First-principles data

W; DFT (PBEsol); unit cell volume: 31.32 Å³; number of atoms in the cell: 2
orthorhombic Y2Se3O12 (space group Pbcn); r2SCAN meta-GGA; cell volume V (68 atoms): 1225 Å³